Crystal & Space group & Theory & Result \\
\hline
(H3O)2HfF6 & P-3m1 & r2SCAN+rVV10 & electron mass (in the ab plane) 0.63 m_e; electron mass (along c) 0.66 m_e \\
InVTe$_{3}$ & P2$_{1}$/m, monoclinic & r2SCAN+rVV10 & electron mass (at 15° from a) 0.21 m_e; electron mass (along b) 0.40 m_e; electron mass (at 15° from the normal to the ab plane) 0.56 m_e \\
Na3Y2MoO6 & C2/m & r2SCAN+U & electron mass (along b) 0.99 m_e; electron mass (along a) 1.0 m_e \\
C$_{16}$H$_{17}$F$_{3}$N$_{2}$O$_{2}$ & P$\bar{1}$, triclinic & r2SCAN+rVV10 & electron mass (at 19° from the normal to the bc plane) 15 m_e; electron mass (at 17° from b) 33 m_e \\